According to r2SCAN+U, K2CoGeO4 (I-4, No. 82) has an enthalpy of formation of -1.84 eV per atom.
According to r2SCAN+rVV10, HgIn2Se4 (P3m1, No. 156) has an enthalpy of formation of -0.50 eV per atom.